First-principles data

DFT-PBEsol predicts that monoclinic Sr2Li2CuAgO4 (space group No. 5) has a cell volume V of 568.1 Å³ and a number of formula units Z of 4.
vdW-DF3-opt1 predicts that tetragonal BaSrZr2O6 (space group No. 121) has a conventional cell volume of 285.1 Å³ and a number of formula units Z of 2.
r2SCAN+rVV10 gives monoclinic AgAl2Cl7 (space group No. 5) a unit cell volume (20 atoms) of 516.8 Å³ and a volume per atom of 25.84 Å³.
DFT-r2SCAN predicts that trigonal RbLiIrCl6 (space group No. 163) has a conventional cell volume (18 atoms) of 509.7 Å³.
rVV10 predicts that hexagonal Ga2NI (space group No. 187) has a unit-cell volume of 181.7 Å³ and a number of atoms in the cell of 8.
DFT-PBEsol predicts that orthorhombic CuInSn (space group No. 46) has a volume of the unit cell of 235.7 Å³ and a number of atoms in the cell of 12.
DFT-r2SCAN predicts that cubic Dy2IrNi (space group No. 225) has a volume of the unit cell of 308.3 Å³ and a number of atoms in the cell of 16.
r2SCAN+rVV10 gives tetragonal Hf3Se2 (space group No. 139) a cell volume of 211.1 Å³, a number of formula units Z of 2 and a volume per atom of 21.11 Å³.
DFT-r2SCAN predicts that orthorhombic ZnGeN2 has a conventional cell volume of 181.5 Å³ and a number of formula units Z of 4.
DFT-r2SCAN gives tetragonal ScTiCN (space group No. 123) a unit cell volume of 43.04 Å³ and a number of atoms in the cell of 4.
DFT-PBEsol gives tetragonal AlHf2TaO8 (space group No. 121) a unit cell volume of 247.7 Å³, a number of formula units Z of 2 and a volume per atom of 10.32 Å³.
GFN1-xTB (tight binding) predicts that orthorhombic Al6P5Sb (space group No. 25) has a unit cell volume of 263.1 Å³, a number of atoms in the cell of 12 and a volume per atom of 21.92 Å³.